Computed values

| Compound | Space group | Case | Theory | Result |
|---|---|---|---|---|
| Sc₂GeC | R3m, No. 160 | - | HSE06 | lowest optical-branch frequency at the BZ center (negative for an imaginary mode) 104.2 cm⁻¹ |
| Zr2GaN | R-3m | - | SevenNet-0 (machine-learned potential) | lowest optical-branch frequency at the BZ center (negative for an imaginary mode) 103.4 cm⁻¹ |
| La₄AgAuGa₄ | Cm, No. 8 | - | PET-OMAD-S (machine-learned potential) | lowest optical-branch frequency at the BZ center (negative for an imaginary mode) 41.83 cm⁻¹ |
| Hf₂ZrRh | P4/mmm, No. 123 | uniaxial strain ε = +0.8% along [110] | r²SCAN | lowest optical-branch frequency at the BZ center (negative for an imaginary mode) 77.06 cm⁻¹ |
| SrMoF₆ | I4/m, No. 87 | uniaxial strain ε = +1% along [110] | GGA-PBEsol | lowest optical-branch frequency at the BZ center (negative for an imaginary mode) 24.26 cm⁻¹ |
| BaMgAl₃ | I-4m2, No. 119 | uniaxial strain ε = -1% along [100] | HSE06 | lowest optical-branch frequency at the BZ center (negative for an imaginary mode) 111.8 cm⁻¹ |
| RuRhInSn | F-43m, No. 216 | - | GGA-PBEsol | lowest optical-branch frequency at the BZ center (negative for an imaginary mode) 148.3 cm⁻¹ |
| Ca₆SnO₈ | Fm-3m, No. 225 | - | GGA-PBEsol | lowest optical-branch frequency at the BZ center (negative for an imaginary mode) 124.2 cm⁻¹; average high-frequency dielectric constant 3.641; direction-averaged lattice contribution to the thermal conductivity at 300 K 7.856 W m⁻¹ K⁻¹; directionally averaged lattice thermal conductivity at 300 K without isotope scattering 7.946 W m⁻¹ K⁻¹; n_avg (long-wavelength limit, mean over directions) 1.908; optical anisotropy Δn (ne − no) 0.000 |